Computed values

Mn5B6 (space group Cmmm) by r²SCAN+rVV10 => cell volume (22 atoms) 179.7 Å³, volume per atom 8.170 Å³
W2Se3S (space group R3m, no. 160) by GFN1-xTB (tight binding) (remark: doubtful: it relaxed to a cell whose proportions differ from the given one's by over 8%) => cell volume (hexagonal axes, 36 atoms) 655.6 Å³, volume per atom 18.21 Å³